First-principles data

When SrAgBrCl2 (space group P21/m) is calculated with r2SCAN+rVV10 shifted to the HSE06 gap, the onset of direct absorption at 1 per μm is 4.32 eV, the theoretical onset above band gap is 0.08 eV, the onset of direct absorption at 10 per μm is 4.87 eV, the direct absorption at 589 nm is 0.00 per μm and the efficiency of an ideal solar cell 0.5 μm thick by direct absorption is 0.0 %.
We ran r2SCAN shifted to the HSE06 gap on CsPr(SO4)2 (space group Pnna) (remark: 4f levels left out) and found that its onset of direct absorption at 1 per μm is 7.41 eV, its theoretical onset above band gap is 0.09 eV, its onset of direct absorption at 10 per μm is 7.66 eV, its direct absorption at 589 nm is 0.00 per μm and its efficiency of an ideal solar cell 0.5 μm thick by direct absorption is 0.0 %.